Calculated properties

| compound | space group | theory | result |
|---|---|---|---|
| TlCaI3 | Cmcm | PBE | conventional cell volume (Z = 4) 832.4 Å³ |
| TiSi2 | I4/mmm | PBEsol | volume of the unit cell 83.67 Å³; number of atoms in the cell 6 |
| BaCd2PAs | P4mm | PBE | conventional cell volume (Z = 1) 152.5 Å³ |
| MnBPb | P21/m | PBEsol | volume of the conventional unit cell 92.55 Å³; number of atoms in the cell 6; volume per atom 15.43 Å³ |
| SrAg4Ga | Cmmm | r²SCAN | volume of the unit cell 252.4 Å³; number of atoms in the cell 12 |
| LiScS2 | P-3m1 | r²SCAN | volume of the conventional unit cell (Z = 1) 72.11 Å³ |
| BaO6Br2 | C2/c | PBE0 | cell volume 675.2 Å³; number of formula units Z 4 |
| CoSn | Pm-3m | PBEsol | unit cell volume (2 atoms) 29.88 Å³ |
| AuCu4In | P3m1 | HSE06 | unit cell volume (6 atoms) 90.93 Å³; volume per atom 15.15 Å³ |
| Zr3Ti3Ge2Si | P-62m | PBEsol | unit cell volume (9 atoms) 157.4 Å³ |
| Li12AuZr4Nb3Te8O48 | P1 | r²SCANh | cell volume (Z = 1) 826.9 Å³; volume per atom 10.88 Å³ |
| Cr2Ru4BeSn | P4/mmm | r²SCAN | unit cell volume 107.1 Å³; number of formula units Z 1 |
| Zr5Zn | P4/mmm | r²SCAN | unit cell volume 130.9 Å³; number of atoms in the cell 6 |
| RhCo | Cmmm | LDA | conventional cell volume (Z = 2) 48.65 Å³ |
| SrGaTaO5 | C2/c | r²SCANh | unit-cell volume 434.2 Å³; number of atoms in the cell 32 |
| CsNa2TaO4 | I-42m | r²SCAN | unit cell volume 287.0 Å³; number of formula units Z 2; volume per atom 17.94 Å³ |
| C4H10ClNO2 | P21/c | r²SCAN+rVV10 | volume of the unit cell 629.3 Å³; number of formula units Z 4 |
| EuSrSeTe | R3m | MACE-MPA-0 (machine-learned potential) | unit cell volume (hexagonal axes) 397.7 Å³; number of formula units Z 3; volume per atom 33.14 Å³ |
| NbW2Fe9 | R-3m | r²SCAN | unit cell volume (hexagonal axes) 466.2 Å³; number of atoms in the cell 36 |
| 2H-WSe2 | - | r²SCAN | cell volume (6 atoms) 130.6 Å³ |
| rock-salt HfN | Fm-3m | r²SCAN | cell volume V (8 atoms) 92.96 Å³ |
| K3Be4(P3O10)(PO4)2 | P21212 | r²SCAN+rVV10 | unit cell volume 820.2 Å³; number of atoms in the cell 60; volume per atom 13.67 Å³ |
| KHgSb | P63/mmc | PET-OMAD-S (machine-learned potential) | unit cell volume 202.3 Å³; number of formula units Z 2 |
| Hf2WS3Se3 | P3m1 | rVV10 | unit cell volume 204.0 Å³; number of formula units Z 1 |